First-principles data

HSE06 gives AsMg3NaSi (P4/nmm) a net magnetic moment μ of 0.0 μB per atom.

r2SCAN gives MgPd2Sn2 (P3m1) a crystal density of 8.01 g/cm^3, an E_compound − E_competing phases of 11 meV per atom, an E_coh of 3.83 eV atom⁻¹ and a density of states at the Fermi level of 0.36 per eV per atom.

phonons alone in PBEsol, at 300 K predicts that BaO3Ta (Pm-3m) has an electron mean free path at 300 K of 17.9 nm.

r2SCAN gives Nb2S3Se (P-3m1) a flat-surface solar absorptance of 57 % and a visible light transmittance of a film 200 nm thick of 0.0 %.

a learned potential, at 300 K with vibrations, on a structure that the potential relaxed and DFT didn't predicts that SiY3 (Pnma) has a finite-temperature volume V at 300 K (MLIP, vibrations included) of 27.69 Å³ per atom.

r2SCAN predicts that CuH3K (I4/mmm) has a crystal density of 2.97 g/cm^3, an E_compound − E_competing phases of 90 meV per atom and an E_coh of 2.42 eV atom⁻¹.

optB88-vdW predicts that a two-dimensional (2D) nanosheet of 1T-tantalum disulphide (P-3m1) (4-layer stack) has an energy of cleavage of 0.6 J m⁻².

PBEsol gives C2SiTi (R3m) (ε_biax = +2% in the (0001) plane) a cell length a of 3.237 angstrom, a unit-cell parameter c of 15.83 angstrom, a crystal density of 3.468 g/cm^3, an average nearest-neighbor distance of 1.942 angstrom, a smallest first-neighbour distance of carbon of 1.903 angstrom and a longest center-to-vertex distance in the C coordination polyhedron of 2.063 angstrom.

PBEsol predicts that vanadium(V) sulfide (C2/m) (wavelength: 633, thickness: 200) has a CIELAB yellow-blue coordinate b* of 4, a chroma √(a*² + b*²) of 4, a flat-surface solar absorptance of 53 %, a visible light transmittance of a film 200 nm thick of 0.0 %, a hyperbolic window width ΔE of 0.58 eV and a polarised reflectance contrast ΔR at 633 nm of 8 points.

rev-vdW-DF2 predicts that a (001)-oriented titanium(III) nitride surface (10.4 Å thick film) has an electronic DOS in a window of about ±0.2 eV centered on the Fermi energy of 0.417 states/eV per atom.

PBEsol predicts that CaCuO2 (P4/mmm) ((100) in-plane biaxial strain of +2%, no out-of-plane cell relaxation) has an e-ph coupling constant of 0.125 and an electron mean free path λ (300 K) of 25.11 nm.

r2SCAN+rVV10 gives GdSbF6 (R3) a crystal density of 6.25 g/cm^3, an E_compound − E_competing phases of 147 meV per atom and an E_coh of 4.89 eV atom⁻¹.

r2SCAN predicts that LiMgO4Sb (C2/m) has an E_f of -2.1 eV atom⁻¹.

r2SCAN gives Fe4ZrN5 (I-4m2) a crystal density of 5.42 g/cm^3, an E_compound − E_competing phases of 111 meV per atom, an E_coh of 5.25 eV atom⁻¹ and a density of states at the Fermi level of 0.42 per eV per atom.

HSE06 predicts that AlHg2PSe2 (Cmc21) has a volume of 26 Å³ per atom.

PBEsol+DMFT at 600 K with a fixed double counting gives FeSiZr (Pnma) (double counting: fixed, kelvin: 600) a proportion of states on the magnetic ions at the poorer edge of the DMFT band gap, defined as 0 if the gap is absent or set by a broad band of 0.0 %.

rev-vdW-DF2 predicts that rocksalt titanium(IV) carbide ((001) in-plane biaxial strain of +2.4%, no out-of-plane cell relaxation) has a (ρλ)_ab of 24.61 10⁻¹⁶ Ω m², a ρ_0λ along c of 25.43 10⁻¹⁶ Ω m², a total energy per atom referenced to zero strain of 21.41 meV per atom and an average in-plane stress (tensile positive) of 13.50 GPa.

In experiments on Hg3I2Te2 (C2/c), the band gap is 1.93 eV (direct). HSE06 gives Hg3I2Te2 (C2) a computed min. direct gap of 2.43 eV.

LDA gives MgSe2Zn (P3m1) (ε_biax = +1% in the (0001) plane) a computed band gap of 1.4 eV.

r2SCAN predicts that L10 AuCu (ε_biax = +1.5% in the (001) plane) has a (ρλ)_ab of 7.291 10⁻¹⁶ Ω m² and a ρ_0λ along c of 8.713 10⁻¹⁶ Ω m².

r2SCAN predicts that B2KNaO4 (R-3) has an E_f of -2.4 eV atom⁻¹.

PBE gives CuRu3 (P4/mmm) a lowest Γ-point phonon frequency excluding acoustic modes (imaginary reported as negative) of 135.5 cm⁻¹.

PBEsol with the coupling to phonons predicts that tantalum monosulfide (P-6m2) has an electronic specific heat coefficient γ of 5.12 mJ/(mol K²).

HSE06 gives F10HPPb2 (P-1) a computed min. direct gap of 6.97 eV.